Calculations on NbTa2C2 (space group R-3m, No. 166) with DFT-LDA yield a cell volume V (hexagonal axes, Z = 3) of 186.4 Å³.

Calculations on Y2ZnRuO6 (space group P21/c, No. 14) with HSE06 hybrid DFT yield a volume of the conventional unit cell (Z = 2) of 229.0 Å³.

With r2SCAN meta-GGA, we obtain for LaMnCuGe2 (space group Cccm, No. 66) a volume of the conventional unit cell (20 atoms) of 377.6 Å³ and a volume per atom of 18.88 Å³.

With SevenNet-l3i5 (machine-learned potential), we obtain for Au2TiAl (space group P4/mmm, No. 123) a unit cell volume (4 atoms) of 67.78 Å³.

With r2SCAN+rVV10, we obtain for NbBr5 (space group P-1, No. 2) a cell volume V of 367.6 Å³, a number of atoms in the cell of 12 and a volume per atom of 30.63 Å³.

With MACE-MPA-0 (machine-learned potential), we obtain for Zr3GaSe (space group Cmcm, No. 63) (remark: doubtful: it relaxed to a cell whose proportions differ from the given one's by over 8%) a cell volume of 417.8 Å³ and a number of atoms in the cell of 20.

With r2SCAN meta-GGA, we obtain for La2O(CN2)2 (space group C2/m, No. 12) a unit cell volume (Z = 4) of 570.2 Å³.

Calculations on EuI3O9 (space group P21/c) with HSE06 hybrid DFT yield a conventional cell volume of 831.6 Å³ and a number of formula units Z of 4.

With Stillinger-Weber (force field), we obtain for 2H-ZnSe a unit cell volume of 91.09 Å³, a number of atoms in the cell of 4 and a volume per atom of 22.77 Å³.

With r2SCAN meta-GGA, we obtain for Cd2SSe (space group P3m1) a volume of the unit cell of 108.4 Å³, a number of formula units Z of 1 and a volume per atom of 27.09 Å³.

Calculations on MgCd2Te3 (space group Cc, No. 9) with r2SCAN meta-GGA yield a unit cell volume of 833.1 Å³ and a number of atoms in the cell of 24.

With r2SCAN meta-GGA, we obtain for NaFeAlH6 (space group F-43m) a cell volume (Z = 4) of 301.7 Å³ and a volume per atom of 8.380 Å³.